C15 LaNi2 [Fd-3m] by GGA-PBE -> volume of the unit cell (Z = 8) 401.9 Å³, volume per atom 16.75 Å³
GaAlBP3 [P1] by GGA-PBEsol -> volume of the unit cell (Z = 1) 102.1 Å³, volume per atom 17.02 Å³
ordered BaZr0.5Ti0.5O3 [No. 25] by DFT-LDA -> volume of the unit cell (10 atoms) 135.0 Å³
NbTiHfGe [No. 99] by r2SCAN+SOC -> volume of the unit cell 70.67 Å³, number of atoms in the cell 4, volume per atom 17.67 Å³
ErNbAl4 [F-43m] by B3PW91 -> volume of the unit cell (24 atoms) 421.6 Å³, volume per atom 17.57 Å³
GaYb [No. 139] by r²SCAN -> volume of the unit cell 354.9 Å³, number of atoms in the cell 16
α-Zn2BaAs2 [No. 62] by LAK -> volume of the unit cell 487.0 Å³, number of atoms in the cell 20, volume per atom 24.35 Å³
Kr [P63/mmc] by r2SCAN+D3(BJ) (remark: doubtful: two programs disagree under rev-vdW-DF2) -> volume of the unit cell (2 atoms) 89.45 Å³, volume per atom 44.72 Å³
Pd5Se8 [F-43m] by r²SCAN -> volume of the unit cell (Z = 4) 1154 Å³, volume per atom 22.20 Å³
Cs2AlH5 [P4/mmm] by HSE -> volume of the unit cell 158.7 Å³, number of formula units Z 1, volume per atom 19.83 Å³
AlOs6Si [No. 123] by r2SCAN+rVV10 -> volume of the unit cell (Z = 1) 110.7 Å³
cotunnite-type PbBr2 [Pnma] by HSE06+D3 -> volume of the unit cell 353.4 Å³, number of atoms in the cell 12, volume per atom 29.45 Å³
TlPd6Sb [No. 123] by N12 -> volume of the unit cell (Z = 1) 129.2 Å³
Al8NiZr2 [No. 123] by r²SCAN -> volume of the unit cell 180.8 Å³, number of atoms in the cell 11
Zr3AlN5 [No. 12] by r²SCAN -> volume of the unit cell 918.7 Å³, number of formula units Z 8
antifluorite Li2S [Fm-3m] by revPBE -> volume of the unit cell (Z = 4) 194.5 Å³
B2O3 [Cmcm] by r²SCAN -> volume of the unit cell (20 atoms) 199.4 Å³
Ag5Au2 [I4/mmm] by EAM (force field) -> volume of the unit cell (Z = 2) 238.2 Å³
Cu2GeS3 [No. 44] by vdW-DF-cx -> volume of the unit cell (12 atoms) 223.2 Å³
Ga3AlP4 [Cm] by MACE-MPA-0 (machine-learned potential) -> volume of the unit cell 335.6 Å³, number of atoms in the cell 16, volume per atom 20.97 Å³
CuPd2 [No. 71] by r²SCAN -> volume of the unit cell (6 atoms) 83.40 Å³
W3NbS8 [No. 166] by DFT-LDA -> volume of the unit cell (hexagonal axes, Z = 3) 615.9 Å³
Bi2SnBa2 [No. 127] by PET-OMAD-S (machine-learned potential) -> volume of the unit cell (Z = 2) 366.5 Å³
InZn3LuO6 [No. 160] by GGA-PBEsol -> volume of the unit cell (hexagonal axes, 33 atoms) 427.0 Å³